Simulation summary

[DFT-HSE06] monoclinic hafnia, defect pair of Sn replacing Hf and Sn replacing Hf (remark: some electrons of Sn_Hf–Sn_Hf(-4) may be the host's own; the host may rearrange around Sn_Hf–Sn_Hf(-4)): binding energy (Sn_Hf⁻² + Sn_Hf⁻² -> (Sn_Hf-Sn_Hf)⁻⁴, energy released on pairing) = -0.53 eV